1. cubic Ti-Nb compound Ti7Nb [#229]: MACE-MPA-0 (machine-learned potential) volume of the conventional unit cell (16 atoms) 273.8 Å³
2. orthorhombic N4SiSr2Zn2 [#62]: DFT-r2SCAN volume of the conventional unit cell 506.9 Å³, number of formula units Z 4, volume per atom 14.08 Å³
3. FrUTaO6 [P21/m]: DFT-PBEsol volume of the conventional unit cell 627.1 Å³, number of atoms in the cell 36
4. InSnTe2 [R-3m]: rev-vdW-DF2 volume of the conventional unit cell (hexagonal axes, Z = 3) 376.3 Å³
5. monoclinic HO4TaV [#4]: r²SCAN+rVV10 volume of the conventional unit cell 138.0 Å³, number of atoms in the cell 14
6. tetragonal Ag2HgSnTe4 (silver mercury tin telluride) [#121]: r²SCAN50 volume of the conventional unit cell 530.9 Å³, number of atoms in the cell 16, volume per atom 33.18 Å³
7. orthorhombic Fe-Co-Pd compound Fe3Co2Pd [#65]: MACE-MPA-0 (machine-learned potential) (remark: doubtful: it relaxed to a cell whose proportions differ from the given one's by over 8%) volume of the conventional unit cell 150.0 Å³, number of formula units Z 2, volume per atom 12.50 Å³
8. trigonal AsHgP [#156]: DFT-r2SCAN (remark: doubtful: it relaxed to a cell whose proportions differ from the given one's by over 8%) volume of the conventional unit cell 78.71 Å³, number of formula units Z 1
9. rhombohedral AsISr2 [#166]: DFT-PBEsol volume of the conventional unit cell (hexagonal axes) 415.7 Å³, number of formula units Z 3
10. orthorhombic In2AlAs3 (indium aluminum arsenide) [#44]: DFT-r2SCAN volume of the conventional unit cell 317.1 Å³, number of atoms in the cell 12
11. tetragonal Hf-Nb-Sn compound HfNbSn [#139]: DFT-r2SCAN volume of the conventional unit cell (12 atoms) 250.6 Å³, volume per atom 20.88 Å³
12. InSb (indium antimonide): DFT-r2SCAN volume of the conventional unit cell 281.8 Å³, number of formula units Z 4
13. L12 Pt3Fe [Pm-3m]: EAM (force field) (remark: not the ground state) volume of the conventional unit cell 55.68 Å³, number of formula units Z 1, volume per atom 13.92 Å³
14. orthorhombic Pt-Cu compound PtCu3 [#47]: DFT-r2SCAN volume of the conventional unit cell 50.14 Å³, number of formula units Z 1
15. Zr2MnRh [Cmmm]: DFT-r2SCAN volume of the conventional unit cell 269.2 Å³, number of atoms in the cell 16, volume per atom 16.83 Å³
16. monoclinic RhAs2 (rhodium arsenide) [#14]: DFT-r2SCAN volume of the conventional unit cell 209.6 Å³, number of atoms in the cell 12
17. antiperovskite NSbSr3 [#221]: DFT-r2SCAN volume of the conventional unit cell 139.4 Å³, number of atoms in the cell 5
18. Ba4LiZn3Ge4 [I-42m]: BEEF-vdW volume of the conventional unit cell 663.6 Å³, number of formula units Z 2
19. triclinic Ti2TaMoC3 (titanium tantalum molybdenum carbide) [#1]: PET-MAD-S 1.6 (machine-learned potential) volume of the conventional unit cell 82.57 Å³, number of formula units Z 1
20. Zr2Hg [I4/mmm]: DFT-r2SCAN volume of the conventional unit cell (Z = 2) 134.5 Å³
21. monoclinic K3YF6 (potassium yttrium fluoride) [#14]: DFT-r2SCAN volume of the conventional unit cell (Z = 2) 369.8 Å³, volume per atom 18.49 Å³
22. leiteite As2O4Zn: r²SCAN+rVV10 volume of the conventional unit cell (Z = 4) 394.8 Å³
23. hexagonal diamond Si [#194]: DFT-r2SCAN volume of the conventional unit cell (4 atoms) 80.45 Å³
24. rhombohedral BaCaZr2O6 (barium calcium zirconium oxide) [#146]: DFT-r2SCAN volume of the conventional unit cell (hexagonal axes) 423.6 Å³, number of formula units Z 3, volume per atom 14.12 Å³
25. cubic Fe-Pd compound FePd [#221]: DFT-PBEsol (remark: not the ground state) volume of the conventional unit cell (2 atoms) 27.03 Å³
26. Sr4SnS5 [I4/m]: DFT-r2SCAN volume of the conventional unit cell (Z = 2) 542.9 Å³
27. trigonal SnTaVS6 (tin tantalum vanadium sulfide) [#162]: r²SCAN+D3(BJ) (remark: not the ground state; doubtful) volume of the conventional unit cell 369.8 Å³, number of formula units Z 2, volume per atom 20.54 Å³
28. Zr2NbMn2 [Immm]: DFT-HSE06 volume of the conventional unit cell (Z = 2) 170.2 Å³, volume per atom 17.02 Å³
29. cubic Pt7Ge (platinum germanide) [#225]: DFT-PBEsol volume of the conventional unit cell 479.0 Å³, number of atoms in the cell 32
30. Rb2IrAs2 [Amm2]: DFT-r2SCAN volume of the conventional unit cell 599.4 Å³, number of formula units Z 4, volume per atom 29.97 Å³
31. CaSiTeO6 [P312]: r²SCANh volume of the conventional unit cell 105.6 Å³, number of formula units Z 1
32. MnVCS [P3m1]: PET-OMat-S (machine-learned potential) volume of the conventional unit cell 90.09 Å³, number of atoms in the cell 8